Simulation summary

formula & space group & functional & occupation n_6s per Bi atom & Bi 6s-band center vs. E$_{F}$ (occupied states) [eV] & occupation n_6p per Bi atom & Bi 6p-band center vs. E$_{F}$ (occupied states) [eV] & occupation n_4s per As atom & As 4s-band center vs. E$_{F}$ (occupied states) [eV] \\
\hline
SrBiAs & #63 & r2SCAN+rVV10 & 1.8 & -10.62 & 3.6 & -2.20 & 1.8 & -10.69 \\